DFT results

[r2SCAN+D4] Y2C electride [R-3m]: sliding energy barrier = 8.88 meV/Å², barrier height for layer gliding (at the higher-barrier gap where there are two) = 8.88 meV/Å²
[optB86b-vdW] BSCl [Pnma]: sliding energy barrier = 3.68 meV/Å², barrier height for layer gliding (at the higher-barrier gap where there are two) = 3.68 meV/Å²
[r2SCAN+D4] tetradymite-type Bi2Te2Se: sliding energy barrier = 1.89 meV/Å², barrier height for layer gliding (at the higher-barrier gap where there are two) = 1.89 meV/Å²
[r2SCAN+rVV10] LiBiSeI2 [P3c1]: sliding energy barrier = 1.24 meV/Å², barrier height for layer gliding (at the higher-barrier gap where there are two) = 1.24 meV/Å²
[r2SCAN+rVV10] TaTeS [P21/m]: sliding energy barrier = 3.51 meV/Å², barrier height for layer gliding (at the higher-barrier gap where there are two) = 3.51 meV/Å²
[r2SCAN+D4] V6MoSe11S3 [R3]: sliding energy barrier = 1.40 meV/Å²
[r2SCAN+rVV10] vanadium(IV) sulfide [No. 146]: sliding energy barrier = 0.24 meV/Å², barrier height for layer gliding (at the higher-barrier gap where there are two) = 0.28 meV/Å²
[r2SCAN+rVV10] NaSH [P4/nmm]: sliding energy barrier = 7.35 meV/Å², barrier height for layer gliding (at the higher-barrier gap where there are two) = 7.35 meV/Å²
[r2SCAN+D4] Sb3AsTe6 [No. 8]: sliding energy barrier = 2.23 meV/Å²